First-principles data

Compound & Symmetry & System & Method & Mean lattice thermal conductivity at 300 K by the Boltzmann equation in a learned potential, with one element's mass changed [W/(m K)] & Lattice thermal conductivity in its best direction at 300 K by the Boltzmann equation in a learned potential, with one element's mass changed [W/(m K)] & Lattice thermal conductivity in its worst direction at 300 K by the Boltzmann equation in a learned potential, with one element's mass changed [W/(m K)] & Ratio of the best direction's lattice thermal conductivity to the worst's at 300 K by the Boltzmann equation in a learned potential, with one element's mass changed & Mean lattice thermal conductivity with one isotope of each element at 300 K by the Boltzmann equation in a learned potential, with one element's mass changed [W/(m K)] & Mean width of the phonons, as a share of their frequency, at 300 K by the Boltzmann equation in a learned potential, with one element's mass changed [%] \\
\hline
TiTaIrPtSi$_{2}$ & Pmm2, no. 25 & temperature: 300, mass of: Si, mass: 72.6 & Boltzmann equation in PET-MAD, on a structure that the potential relaxed and DFT didn't, with Si's mass set to 72.6 & 22.94 & 24.18 & 20.75 & 1.17 & 23.36 & 0.29 \\